compound  space group  functional  remark  result
Ti3GeO8  P2  rigid-ion Morse (force field)  -  unit-cell volume 121.7 Å³; number of atoms in the cell 12
Pd4GaAl3  R-3m  r2SCAN  -  unit-cell volume (hexagonal axes) 342.0 Å³; number of atoms in the cell 24
hexagonal Cu$_5$Zn  P-62m  r2SCAN  -  unit-cell volume (Z = 1) 70.44 Å³
FeB-type YNi  Pnma  PBEsol  -  unit-cell volume (Z = 4) 154.6 Å³
orthorhombic Al$_4$P$_2$AsSb  Pmm2  PET-OMAD-S (machine-learned potential)  -  unit-cell volume 183.7 Å³; number of formula units Z 1
Sc3CuSi3  C2/m  r2SCAN  -  unit-cell volume (28 atoms) 475.4 Å³
hexagonal MnPtFe$_6$  P-6m2  r2SCAN  -  unit-cell volume 104.5 Å³; number of formula units Z 1; volume per atom 13.06 Å³
orthorhombic TlPbBr$_3$  Pnma  HSE06  -  unit-cell volume (20 atoms) 700.4 Å³
cubic MgZn$_3$O$_4$  P-43m  LDA  -  unit-cell volume 90.17 Å³; number of formula units Z 1; volume per atom 11.27 Å³
orthorhombic Mn$_2$B$_2$Ga  Cmmm  PBEsol  -  unit-cell volume (Z = 2) 89.31 Å³
tetragonal Pb$_2$NiWO$_6$  I4/m  PBE  -  unit-cell volume (20 atoms) 257.3 Å³
monoclinic TiPtSi$_2$  P2$_1$/m  PET-MAD-S 1.6 (machine-learned potential)  doubtful: it relaxed to a cell whose proportions differ from the given one's by over 8%  unit-cell volume (Z = 2) 129.8 Å³
monoclinic NbAl  Cm  MACE-MPA-0 (machine-learned potential)  -  unit-cell volume (Z = 6) 202.7 Å³
orthorhombic AuCdPb$_8$  C222  PBE  -  unit-cell volume 626.7 Å³; number of formula units Z 2
Pd3B2  R-3c  r2SCAN  -  unit-cell volume (hexagonal axes, Z = 6) 358.2 Å³
orthorhombic HfAu$_3$  Pmmn  BLYP  -  unit-cell volume (8 atoms) 156.6 Å³
orthorhombic HfCrAl$_6$  Cmmm  PBE  -  unit-cell volume (16 atoms) 254.7 Å³
monoclinic Mn$_4$Al$_3$Si$_5$  C2  r2SCAN  -  unit-cell volume 286.3 Å³; number of formula units Z 2
trigonal GaAl$_3$N$_2$As$_2$  P3m1  HSE06  -  unit-cell volume 130.1 Å³; number of formula units Z 1
tetragonal Rh$_8$Ni  I4/mmm  GFN1-xTB (tight binding)  -  unit-cell volume 252.5 Å³; number of atoms in the cell 18; volume per atom 14.03 Å³
AlB2-type ScB$_2$  P6/mmm  HSE06+D3  -  unit-cell volume 28.92 Å³; number of formula units Z 1
RbNa3H4  Pm-3m  PBE  -  unit-cell volume 146.0 Å³; number of atoms in the cell 8; volume per atom 18.25 Å³
N-Nb2O5  C2/m  r2SCAN+rVV10  -  unit-cell volume 1573 Å³; number of atoms in the cell 112; volume per atom 14.04 Å³
hexagonal BaTaSe$_3$  P6$_3$/mmc  r2SCAN+rVV10  -  unit-cell volume (10 atoms) 261.0 Å³
triclinic Be$_4$Cl$_3$F$_5$  P1  r2SCAN  -  unit-cell volume 194.0 Å³; number of atoms in the cell 12
orthorhombic Rb$_2$PdS$_2$  Immm  r2SCAN+rVV10  -  unit-cell volume (Z = 2) 258.6 Å³
tetragonal Sr$_2$NiO$_2$F$_2$  I4/mmm  WC  -  unit-cell volume (Z = 2) 193.7 Å³
triclinic Fe$_2$Co$_3$Pd$_3$  P-1  MACE-MPA-0 (machine-learned potential)  -  unit-cell volume (8 atoms) 105.3 Å³
Rb3KCu2As2  Pm  HSE06  -  unit-cell volume 246.3 Å³; number of formula units Z 1; volume per atom 30.78 Å³
spinel ZnCo$_2$O$_4$  -  r2SCAN  -  unit-cell volume 523.6 Å³; number of atoms in the cell 56
trigonal Al$_8$P$_2$As$_3$Sb$_3$  P3m1  PBE  -  unit-cell volume (16 atoms) 403.2 Å³; volume per atom 25.20 Å³
Mg2Ni3O8  R-3m  r2SCAN+U  -  unit-cell volume (hexagonal axes) 403.6 Å³; number of formula units Z 3